DFT results

crystal & symmetry & case & method & result \\
\hline
La6CoCu2 & P2_1/c, No. 14 & - & r²SCAN & states at the Fermi level per eV per atom of its element (La 5d) 1.01; states at the Fermi level per eV per atom of its element (La 4f) 0.10; states at the Fermi level per eV per atom of its element (Co 3d) 0.41; states at the Fermi level per eV per atom of its element (Cu 3d) 0.067 \\
yavapaiite-type BaGe(PO4)2 & C2/m, No. 12 & electron transport & HSE06 with spin–orbit coupling & Seebeck coefficient at 600 K (doping 1e+18 per cm³) -542 μV/K; Seebeck coefficient at 600 K (doping 1e+19 per cm³) -346 μV/K; Seebeck coefficient at 600 K (doping 1e+20 per cm³) -176 μV/K; Seebeck coefficient at 600 K (doping 1e+21 per cm³) -88 μV/K \\
BaPd(SO4)2 & C2/m, No. 12 & - & r²SCAN & energy of formation -1.74 eV/atom \\
CuHgInTe3 & Cm, No. 8 & - & r²SCAN+rVV10 & field gradient Vzz (Cu) 1.36 ×10²¹ V/m²; field gradient's asymmetry (Cu) 0.94; quadrupole coupling size (Cu) 7.25 MHz; highest NQR line (Cu) 4.12 MHz; field gradient Vzz (In) -4.51 ×10²¹ V/m²; field gradient's asymmetry (In) 0.77 \\
Ba3ZnSe4 & R-3c, No. 167 & - & DD-PBE0 & calculated smallest direct gap 2.806 eV \\
Cs4NaPu3O12 & I4/m & - & r²SCAN+U & field gradient Vzz (Cs) 9.14 ×10²¹ V/m²; field gradient's asymmetry (Cs) 0.28; quadrupole coupling size (Cs) 0.758 MHz; highest NQR line (Cs) 0.161 MHz; field gradient Vzz (Na) -0.33 ×10²¹ V/m²; field gradient's asymmetry (Na) 0.00 \\
TlPbPmBr6 & P-31c, No. 163 & - & r²SCAN+rVV10 & energy of formation -1.49 eV/atom \\
YScW2N6 & C2/c, No. 15 & at 600 K & r²SCAN & lattice thermal conductivity (a) 4.0 W/(m K); lattice thermal conductivity (b) 3.0 W/(m K); lattice thermal conductivity (c) 5.5 W/(m K) \\
RaGa2O4 & P6_322, No. 182 & - & r²SCAN & electron mass (in the ab plane) 0.34 m_e; electron mass (along c) 0.37 m_e \\
Mg4AuSn & I422, No. 97 & - & SCAN & density of states within about 0.2 eV of the Fermi level 0.360 states/eV per atom \\
zinc tantalate (ZnTa2O6) & Imm2, No. 44 & at 300 K & r²SCAN & lattice thermal conductivity 4.7 W/(m K); isotopically pure lattice thermal conductivity 4.7 W/(m K); lattice thermal conductivity in 100 nm grains 3.7 W/(m K); lattice thermal diffusivity 1.8 mm²/s; isochoric heat capacity 2.64 MJ/(m³ K); heat capacity weighted anharmonic linewidth percent of frequency 4.3 \\
MoReS3Se & P2/m, No. 10 & ultrathin sheet, 2 layers & rVV10 & cleavage energy 0.53 J/m2 \\